Simulation summary

When KAsS₃ (#4) is calculated with HSE06, the calculated band gap is 2.7 eV.